SrAgAsO4 (Cmcm, no. 63), strontium vacancy (V_Sr) by r2SCAN with HSE06 band edges (remark: further charges may be stable) → unpaired electrons (charge 0) 2, unpaired electrons (charge -1) 1, unpaired electrons (charge -2) 0.00
CaZnO2 (Pna21), Li on Ca's site by r2SCAN with HSE06 band edges (remark: further charges may be stable) → unpaired electrons (charge 0) 1, unpaired electrons (charge -1) 0.00
corundum-type Mg4Nb2O9, niobium-on-magnesium antisite (Nb_Mg), 4d site at (1/3, 2/3, 0.31) by r2SCAN with HSE06 band edges → unpaired electrons (charge +3) 0.00, unpaired electrons (charge +2) 1, unpaired electrons (charge +1) 0.00, unpaired electrons (charge 0) 1, unpaired electrons (charge -1) 0.00, unpaired electrons (charge -2) 1
In2AlN3 (Cmc21), C on N's site, site 8b at 0.15 0.18 0.6 by r2SCAN with HSE06 band edges → unpaired electrons (charge +1) 2, unpaired electrons (charge 0) 1, unpaired electrons (charge -1) 0.00